First-principles data

According to r2SCAN+rVV10, triclinic C8H20Ga2O2 (P-1) has an average volume per atom of 9.2 Å3/atom. According to r²SCAN, rhombohedral LaWN3 (lanthanum tungsten nitride) (R3c) has an incompressibility of 182 GPa. At the r²SCAN level, tetragonal YCo2Ga2B (P4/mmm) shows an electric field gradient Vzz at Y of -3.70 ×10²¹ V/m², an Y-site field-gradient asymmetry parameter of 0.00, an electric field gradient Vzz at Co of 2.23 ×10²¹ V/m², a Co-site field-gradient asymmetry parameter of 0.86, an absolute value of eQV_zz/h at the cobalt nucleus of 22.6 MHz and a position of the highest-frequency peak in the cobalt NQR spectrum of 4.46 MHz. According to r2SCAN+rVV10, the half-Heusler YNiSb(210) surface (spin polarisation off) has a specific surface energy of 1.63 J/m^2. According to r2SCAN+rVV10, hexagonal Rb3K3Se4S2 (P-62m) has a mean Bader basin volume V_Bader of Rb of 29.5 Å³, a mean Bader basin volume V_Bader of K of 23.4 Å³, a mean Bader basin volume V_Bader of Se of 42.1 Å³ and a mean Bader basin volume V_Bader of S of 37.4 Å³. According to r2SCAN+rVV10, Pm-3m CoAl(110) on P63/mmc K3P(10-10) (remark: this method failed a lab check: work of separation) has a W_sep of 0.670 J/m^2. According to r2SCAN+U, triclinic CsRb2V3F12 (P-1) has an energy above the convex hull of 26 meV atom⁻¹ and a ρ of 3.66 g/cm³. According to r²SCAN, monoclinic MgNbPd4 (C2/m) has a first-neighbor distance r(Mg–Pd) of 2.76 angstrom, a first-neighbor distance r(Nb–Pd) of 2.77 angstrom and a closest Pd–Pd contact distance of 2.77 angstrom. According to GGA-PBEsol, tetragonal Cu2AuAsSe4 (I-42m) has an incompressibility of 70 GPa. According to GGA-PBEsol, Co3AgAu3 (I4mm) has an average volume per atom of 14.2 Å3/atom. At the r2SCAN+rVV10 level, triclinic C16H12BrClO2S (P-1) shows a mean Bader basin volume V_Bader of C of 10.2 Å³, a mean Bader basin volume V_Bader of H of 6.5 Å³, a mean Bader basin volume V_Bader of O of 16.3 Å³, a mean Bader basin volume V_Bader of S of 15.6 Å³, a mean Bader basin volume V_Bader of Br of 36.3 Å³ and a mean Bader basin volume V_Bader of Cl of 31.1 Å³. At the r²SCAN level, tetragonal NbIr (P4/mmm) shows a percent expansion of the a axis for 1% volume expansion of 0.37 and a per cent change in c-axis length for a unit-cell volume change of 1 per cent of 0.26. According to r2SCAN+SOC, CB electrons in monoclinic Pb3Zr2TiO9 (Cm) has a Seebeck coefficient α for a doping density of 1e+18/cm³ at room temperature of -496 μV/K, a Seebeck coefficient α for a doping density of 1e+19/cm³ at room temperature of -304 μV/K, a Seebeck coefficient α for a doping density of 1e+20/cm³ at room temperature of -149 μV/K and a Seebeck coefficient α for a doping density of 1e+21/cm³ at room temperature of -55 μV/K. According to HSE06, monoclinic SrMgI4 (P2/m) has a calculated band gap of 3.97 eV. At the r2SCAN+rVV10 level, monoclinic CdIn2I2Br2 (C2/m) shows an energy above the convex hull of 46 meV atom⁻¹, a cohesive energy of the solid of 2.49 eV atom⁻¹, a ρ of 5.12 g/cm³ and a formation enthalpy with spin-orbit coupling of -0.690 eV atom⁻¹. According to HSEsol+SOC, rhombohedral Mg2Cd2HgTe5 (R3m) ((0001)-plane biaxial strain: -3.6%, cell clamped out of plane) has a calculated band gap of 1.20 eV.